Y10Ga3Sb3 in #189 by r2SCAN -> conventional cell volume 433.4 Å³, number of formula units Z 1
Cd3(BO3)2 in #58 by r2SCAN -> unit cell volume (Z = 2) 259.4 Å³
Bi6NbO12 in #148 by r2SCAN -> conventional cell volume (hexagonal axes) 872.7 Å³, number of formula units Z 3
In2GaP2As in #156 by MACE-MPA-0 (machine-learned potential) -> volume of the unit cell 154.4 Å³, number of atoms in the cell 6
SnSSe in #12 by PET-MAD-S 1.6+D3(BJ) (machine-learned potential) -> unit-cell volume (12 atoms) 294.5 Å³, volume per atom 24.54 Å³
SrCaZn in #129 by PET-MAD-S 1.6 (machine-learned potential) -> volume of the conventional unit cell 205.0 Å³, number of atoms in the cell 6
Tl4Bi in #166 by r2SCAN -> unit cell volume (hexagonal axes, Z = 3) 460.5 Å³, volume per atom 30.70 Å³
AlNbO4 in #14 by PBEsol -> unit cell volume (12 atoms) 112.9 Å³
CaCu5 in #191 by CHGNet 0.3.0 (machine-learned potential) -> unit cell volume 90.80 Å³, number of atoms in the cell 6
Cu3SbTe2S2 in Cmm2 by HSE06 -> unit cell volume 377.6 Å³, number of formula units Z 2
MgZn2PSb in #99 by LDA -> volume of the conventional unit cell (Z = 1) 103.5 Å³
AuCu3-type NpPd3 by PBE -> conventional cell volume 71.56 Å³, number of formula units Z 1